Simulation summary

Na$_2$PtH$_6$ (No. 225) was studied in HSE06 hybrid DFT, where its net moment equals 0.00 μB/atom.